Simulation summary

tetragonal Sm4Co3Ga16 [No. 123]
functional: r²SCAN
reflectivity for light of wavelength 450 nm: 57 %
reflectivity for light of wavelength 550 nm: 57 %
reflectivity for light of wavelength 633 nm: 58 %
reflectivity for light of wavelength 650 nm: 58 %

tetragonal La2FeZnN [No. 123]
functional: r²SCAN
reflectivity for light of wavelength 450 nm: 54 %
reflectivity for light of wavelength 550 nm: 51 %
reflectivity for light of wavelength 633 nm: 54 %
reflectivity for light of wavelength 650 nm: 57 %